Task: estimate the r²SCAN result for TiNbSbO6 (P-1).
Answer: total spin moment 0.00 μB/formula unit

Q: What does SCAN give for ferric chloride (Pm-3m)?
A: The total spin moment is 0.00 μB/formula unit.

Task: estimate the TASK result for MoPt2S4Te2 (C2/m) (remark: another spin order may be lower).
Answer: total spin moment 2.00 μB/formula unit

Q: What does LDA give for joegoldsteinite (manganese thiochromite) (remark: not the ground state)?
A: The total spin moment is 10.98 μB/formula unit.

Q: What does r2SCAN+rVV10 give for NiGaTe2 (I-42d)?
A: The total spin moment is 0.49 μB/formula unit.

Task: estimate the r²SCAN result for CuB2O4 (I-42d).
Answer: total spin moment 0.00 μB/formula unit

Task: estimate the r²SCAN result for Li2EuSiO4 (I-42m).
Answer: total spin moment 7.00 μB/formula unit

Q: What does r2SCAN+U give for RbLiFe2Si4O12 (C2)?
A: The total spin moment is 0.00 μB/formula unit.